Calculated properties

| Compound | Symmetry | System | Functional | Remark | Result |
|---|---|---|---|---|---|
| Zn2IrNi2(100) surface | No. 12 | - | RPBE | - | adsorption energy of C by RPBE 2.19 eV |
| cubic Rb2S | - | - | r²SCAN | doubtful | hole mass (harmonic mean over directions) 2.825 m_e |
| D03 Ni3Sb | - | - | r²SCAN | - | net moment 0.00 μB/atom |
| Lu2NCl2 | No. 164 | - | r2SCAN+rVV10, for the best-conducting or the mean polarisation | - | photon energy at which transitions between bands give an ε2 of 1 for the best-conducting or the mean polarisation 1.40 eV; energy of the lowest plasmon for the best-conducting or the mean polarisation 2.15 eV |
| MgCN2 | No. 12 | - | DFT-LDA | - | volume 10.4 Å³/atom |
| ZnBe2P2 | No. 164 | - | r²SCAN | - | density 3.55 g/cm³; energy above competing phases 79 meV/atom; cohesive energy 3.40 eV/atom; states at Fermi level 0.11 per eV per atom |
| PbBaBr4 | No. 13 | - | HSE | - | computed band gap 4.28 eV |
| CoCsTe2 | No. 2 | - | r2SCAN+rVV10 | - | energy of formation -0.54 eV/atom |
| NbAl2Ir | P4/mmm | - | GGA-PBEsol | - | lowest optical phonon at the zone centre (negative if imaginary) 97.09 cm⁻¹; resistivity from phonons at 300 K (in the basal plane) 15.94 μΩ cm; resistivity from phonons at 300 K (along c) 40.13 μΩ cm; electron-phonon coupling constant λ 0.491; electrons' mean free path at 300 K 6.292 nm |
| antiperovskite Co3MgC | - | - | r²SCAN | - | computed band gap 0.00 eV |
| InCdNi4 | No. 216 | - | r²SCAN | - | volume 13.4 Å³/atom |
| Th4SbTe3 | No. 221 | - | r2SCAN, for the best-conducting or the mean polarisation | above a zero of ε1 at 2.13 eV that is too damped to count | energy of the lowest plasmon for the best-conducting or the mean polarisation 12.14 eV |
| PdNaCsSb2 | No. 63 | - | r2SCAN+rVV10 | - | energy of formation -0.56 eV/atom |
| CsClF | I4/mmm | - | r2SCAN+rVV10 | - | volume 27.8 Å³/atom |
| TcRe3(0001) surface | No. 194 | - | r²SCAN | - | work function 4.88 eV |
| Ru3HfB | No. 221 | - | r²SCAN | - | density 11.95 g/cm³; cohesive energy 6.81 eV/atom; states at Fermi level 0.40 per eV per atom |
| LiMn2O2(PO4) | P-1 | - | r2SCAN+U | - | largest atomic moment 3.26 μB; lead of parallel spins over the best other order -54.6 meV per magnetic atom |
| LuAg4 | I4/m | - | GGA-PBE | - | density 10.48 g/cm³; energy above competing phases -17 meV/atom; cohesive energy 3.07 eV/atom; states at Fermi level 0.34 per eV per atom |
| La2BaS4 | No. 9 | - | HSE | - | computed band gap 2.98 eV |
| SbAsO4 | No. 62 | - | HSE | - | computed band gap 4.74 eV |
| EuSO4 | I41/a | gap: HSE06, wavelength: 589, thickness: 500 | r2SCAN+rVV10 with independent particles and HSE06's gap, at 589 nm | - | refractive index at 589 nm, if that lies below the direct gap 1.77; birefringence at 589 nm, if that lies below the direct gap 0.013 |
| Co3Fe2Sc | No. 160 | - | r²SCAN | - | net moment 1.64 μB/atom |
| Cd2(CN2)F2 | P2/m | - | r²SCAN | - | density 5.12 g/cm³; energy above competing phases 43 meV/atom; cohesive energy 4.05 eV/atom |
| PbRhZr | No. 189 | - | r2SCAN+rVV10, from the Fermi surface | - | mean plasma frequency 2.66 eV |